DFT (PBEsol) run on LiHfPtGa (F-43m) finished: stiffness matrix element C44 = 112.1 GPa, Poisson's ratio from the Hill-averaged bulk and shear moduli = 0.289, polycrystalline longitudinal elastic wave velocity v_l = 4.487 km/s, polycrystalline shear wave velocity = 2.444 km/s, θ_D from the mean sound velocity = 328.1 K
r2SCAN+U+rVV10 run on Cr(NH3)2HP2O7·3H2O (P-1) finished: bulk elastic modulus = 25 GPa